We ran r2SCAN on Ta3NbSn (C2/c, no. 15) and found that its E_hull is 113 meV per atom, its energy of cohesion is 6.73 eV per atom, its DOS at EF is 0.76 per eV per atom, its Sommerfeld parameter γ from the bare DOS at EF is 8.90 mJ/(mol K²), its calculated density is 13.42 g cm⁻³ and its heat of formation with spin-orbit effects included is -0.019 eV per atom. When Mn2Rh3Sn (Cmmm, no. 65) is calculated with r2SCAN, the E_hull is 20 meV per atom, the energy of cohesion is 4.87 eV per atom, the DOS at EF is 0.20 per eV per atom, the Sommerfeld parameter γ from the bare DOS at EF is 2.82 mJ/(mol K²), the calculated density is 9.98 g cm⁻³ and the heat of formation with spin-orbit effects included is -0.527 eV per atom. We ran r2SCAN on Sr2ScAu4Ga3 (P-4m2, no. 115) and found that its E_hull is 93 meV per atom, its energy of cohesion is 3.65 eV per atom, its DOS at EF is 0.45 per eV per atom, its Sommerfeld parameter γ from the bare DOS at EF is 10.6 mJ/(mol K²), its calculated density is 9.14 g cm⁻³ and its heat of formation with spin-orbit effects included is -0.692 eV per atom. We ran r2SCAN on V2RhIr (P4/mmm, no. 123) and found that its E_hull is 41 meV per atom, its energy of cohesion is 5.97 eV per atom, its DOS at EF is 0.82 per eV per atom, its Sommerfeld parameter γ from the bare DOS at EF is 7.76 mJ/(mol K²), its calculated density is 12.14 g cm⁻³ and its heat of formation with spin-orbit effects included is -0.489 eV per atom. We ran r2SCAN on niobium nitride (NbN) (P-62m, no. 189) and found that its E_hull is 0.0 meV per atom, its energy of cohesion is 6.95 eV per atom, its DOS at EF is 0.12 per eV per atom, its Sommerfeld parameter γ from the bare DOS at EF is 0.54 mJ/(mol K²) and its calculated density is 7.75 g cm⁻³. In experiments on NbN (NaCl type, Fm-3m), the cohesive energy is 7.49 eV per atom. In experiments on NbN (cubic, Fm-3m), the density is 8360 kg/m³. In experiments on NbN (phase not stated), the Sommerfeld coefficient is 2.6 mJ/(mol K²) (low-temperature specific heat). When Ti5Pt6Cu (Immm) is calculated with r2SCAN, the E_hull is 41 meV per atom, the energy of cohesion is 6.02 eV per atom, the DOS at EF is 0.55 per eV per atom, the Sommerfeld parameter γ from the bare DOS at EF is 15.6 mJ/(mol K²), the calculated density is 13.58 g cm⁻³ and the heat of formation with spin-orbit effects included is -0.892 eV per atom. We ran r2SCAN on Lu2Zn17 (R-3m, no. 166) and found that its E_hull is 0.0 meV per atom, its energy of cohesion is 2.01 eV per atom, its DOS at EF is 0.21 per eV per atom, its Sommerfeld parameter γ from the bare DOS at EF is 9.5 mJ/(mol K²) and its calculated density is 8.43 g cm⁻³. We ran r²SCAN+rVV10 on La6Sb5As (C2/m, no. 12) and found that its E_hull is 13 meV per atom, its energy of cohesion is 5.09 eV per atom, its DOS at EF is 0.07 per eV per atom, its Sommerfeld parameter γ from the bare DOS at EF is 1.9 mJ/(mol K²), its calculated density is 6.19 g cm⁻³ and its heat of formation with spin-orbit effects included is -1.565 eV per atom. When La3Ni2In7 (Cmmm) is calculated with r2SCAN, the E_hull is 21 meV per atom, the energy of cohesion is 3.70 eV per atom, the DOS at EF is 0.57 per eV per atom, the Sommerfeld parameter γ from the bare DOS at EF is 16.2 mJ/(mol K²) and the calculated density is 7.43 g cm⁻³. When DyPd2Ge (Pnma, no. 62) is calculated with r2SCAN, the E_hull is 0.0 meV per atom, the DOS at EF is 0.32 per eV per atom, the Sommerfeld parameter γ from the bare DOS at EF is 3.00 mJ/(mol K²) and the calculated density is 10.28 g cm⁻³. We ran r2SCAN on Pt5InTe (P4/mmm) and found that its E_hull is 73 meV per atom, its energy of cohesion is 5.01 eV per atom, its DOS at EF is 0.44 per eV per atom, its Sommerfeld parameter γ from the bare DOS at EF is 7.21 mJ/(mol K²), its calculated density is 16.29 g cm⁻³ and its heat of formation with spin-orbit effects included is -0.232 eV per atom. When Pd14PtAg (Amm2, no. 38) is calculated with r2SCAN, the E_hull is 25 meV per atom, the energy of cohesion is 4.11 eV per atom, the DOS at EF is 1.22 per eV per atom, the Sommerfeld parameter γ from the bare DOS at EF is 45.9 mJ/(mol K²), the calculated density is 12.29 g cm⁻³ and the heat of formation with spin-orbit effects included is 0.006 eV per atom.